First-principles data

Calculations on HfS2 in R-3m with mTASK yield a computed smallest direct gap of 3.055 eV.
With DFT (r2SCAN), we obtain for CrMn2Fe5 in I4/mmm a mean Bader basin volume (Cr) of 11.7 Å³, a mean Bader basin volume (Mn) of 11.8 Å³ and a mean Bader basin volume (Fe) of 12.7 Å³.